Computed values

According to PBE+D3(BJ), tetragonal ordered Rb0.6Na0.4Br (I4/mmm) has a cell volume of 720.0 Å³, a number of atoms in the cell of 20 and a volume per atom of 36.00 Å³.
At the optB86b-vdW level, W2TeSe3 (P3m1) shows a cell volume of 130.5 Å³ and a number of formula units Z of 1.
At the r2SCAN level, monoclinic K2Pt(CN)4Br2 (P2_1/c) shows a unit cell volume of 537.7 Å³, a number of formula units Z of 2 and a volume per atom of 20.68 Å³.
According to r²SCAN+rVV10, Ba2Mg7 (R-3m) has a volume of the conventional unit cell (hexagonal axes) of 1654 Å³ and a number of atoms in the cell of 54.
According to AM05, Be5Pt (F-43m) has a unit cell volume (24 atoms) of 209.2 Å³.
According to PBEsol, In3Ga3Al2As8 (R3m) has a volume of the unit cell (hexagonal axes) of 1187 Å³, a number of atoms in the cell of 48 and a volume per atom of 24.73 Å³.
At the PBEsol level, Pd5Te (C2/m) shows a unit-cell volume (24 atoms) of 377.3 Å³.
At the SOGGA level, orthorhombic ZrRuSi (Pnma) shows a unit cell volume of 188.4 Å³ and a number of atoms in the cell of 12.
According to MACE-MPA-0+D3(BJ) (machine-learned potential), monoclinic Ga2Al2SiO8 (C2/m) has a unit cell volume of 260.0 Å³ and a number of formula units Z of 2.
At the PET-MAD-S 1.6+D3(BJ) (machine-learned potential) level, norsethite BaMgC2O6 (R-3m) shows a cell volume (hexagonal axes, Z = 3) of 359.4 Å³ and a volume per atom of 11.98 Å³.
According to r2SCAN, monoclinic NaLiP2O6 (C2/c) has a conventional cell volume of 457.6 Å³ and a number of formula units Z of 4.
At the PBEsol level, CdZnSSe (Pmm2) shows a cell volume of 93.63 Å³, a number of formula units Z of 1 and a volume per atom of 23.41 Å³.